Simulation summary

NaBi (P4/mmm) by r²SCAN+rVV10 → resistivity × MFP, worst axis 34.6 ×10⁻¹⁶ Ω m²
CGeTaTi (P-6m2) by r²SCAN → resistivity × MFP, worst axis 19.3 ×10⁻¹⁶ Ω m²
Co2Ge2Zn (Pmma) by r²SCAN → resistivity × MFP, worst axis 27.4 ×10⁻¹⁶ Ω m²
Hf4Ir3Ru (I4/mmm) by r²SCAN → resistivity × MFP, worst axis 16.3 ×10⁻¹⁶ Ω m²
S4Ti3 (C2/m) by r²SCAN → resistivity × MFP, worst axis 34.7 ×10⁻¹⁶ Ω m², transport spin polarization -15 %
InNb14Sn (Cmmm) by r²SCAN → resistivity × MFP, worst axis 12.8 ×10⁻¹⁶ Ω m²
Ga2MgRh4Y (P4/mmm) by r²SCAN → resistivity × MFP, worst axis 21.8 ×10⁻¹⁶ Ω m²
InLi8O6 (R-3) by r²SCAN → resistivity × MFP, worst axis 34.6 ×10⁻¹⁶ Ω m², transport spin polarization -100 %